DFT results

r²SCAN gives LaRh2PdB [P4/mmm] a unit cell volume (5 atoms) of 78.85 Å³ and a volume per atom of 15.77 Å³.

HSE predicts that the Ir-Rh compound IrRh3 [I4/mmm, no. 139] has a volume of the unit cell of 108.7 Å³ and a number of formula units Z of 2.

PET-OMat-S (machine-learned potential) predicts that AgSn2 [Fm-3m] has a volume of the conventional unit cell (Z = 4) of 313.2 Å³ and a volume per atom of 26.10 Å³.

r²SCAN gives ZrSi6 [Cmcm] a unit-cell volume (28 atoms) of 542.9 Å³.

r²SCAN gives the Ca-Cu-Al compound CaCuAl [Pnma, no. 62] a conventional cell volume (Z = 4) of 236.4 Å³ and a volume per atom of 19.70 Å³.

HSE gives cesium hydrosulfide (CsHS) [I4mm, no. 107] a unit cell volume of 206.6 Å³ and a number of formula units Z of 2.

r²SCAN gives the Mg-Hf-Zn compound MgHfZn2 [P3m1, no. 156] a volume of the conventional unit cell of 1352 Å³ and a number of formula units Z of 19.

r2SCAN+rVV10 gives Hg4Sb2ONF12 [F-43m] a volume of the unit cell (Z = 4) of 1132 Å³ and a volume per atom of 14.15 Å³.

GGA-PBE predicts that yttrium gallium nitride (Y2GaN3) [P-3m1, no. 164] has a volume of the unit cell of 78.31 Å³ and a number of formula units Z of 1.

r2SCAN+rVV10 predicts that thulium nitrate (Tm(NO3)3) [P21/c, no. 14] has a unit-cell volume of 611.0 Å³ and a number of formula units Z of 4.

r²SCAN predicts that scandium nitride (Sc3N2) [R-3m, no. 166] has a unit cell volume (hexagonal axes, Z = 3) of 213.6 Å³.

GGA-PBEsol gives Cu4B4TeSSe6 [P1, no. 1] a unit cell volume (16 atoms) of 267.8 Å³.